With HSE, we obtain for LuSbO<sub>4</sub> [I4<sub>1</sub>md] a calculated band gap of 2.69 eV. Calculations on GaIn<sub>2</sub>AsSb<sub>2</sub> [I-4m2] with LDA yield a calculated band gap of 0.00 eV.